{"compound": "CdI2-type germanium diiodide", "system": "two-dimensional structure, 1L nanosheet", "method": "rev-vdW-DF2", "cleavage energy Ecl [J/m^2]": 0.21}
{"compound": "rhombohedral ScCl₃ (scandium chloride)", "space_group": "R3̄", "system": "two-dimensional structure, layer count 3", "method": "r2SCAN+D3(BJ)", "cleavage energy Ecl [J/m^2]": 0.19}
{"compound": "MoO3-II", "space_group": "P21/m", "system": "sheet, 2 layers", "method": "optB88-vdW", "cleavage energy Ecl [J/m^2]": 0.47}
{"compound": "monoclinic NbSnS₄", "space_group": "P2/m", "system": "two-dimensional structure, layer count 2", "method": "PBE+D3(BJ)", "cleavage energy Ecl [J/m^2]": 0.43}
{"compound": "monoclinic Sn₂GeSSe₅", "space_group": "Cm", "system": "two-dimensional structure, 1L nanosheet", "method": "PET-OMat-S+D3(BJ) (machine-learned potential)", "cleavage energy Ecl [J/m^2]": 0.35}
{"compound": "α-HgI2", "space_group": "P42/nmc", "system": "sheet, 3 layers", "method": "r2SCAN+D3(BJ)", "cleavage energy Ecl [J/m^2]": 0.21}
{"compound": "trigonal TiSSe", "space_group": "P3m1", "system": "two-dimensional structure, layer count 3", "method": "PBE+D3(BJ)", "cleavage energy Ecl [J/m^2]": 0.56}
{"compound": "trigonal AsSbCl₃I₃", "space_group": "P3", "system": "two-dimensional structure, layer count 2", "method": "PBE+D3(BJ)", "cleavage energy Ecl [J/m^2]": 0.19}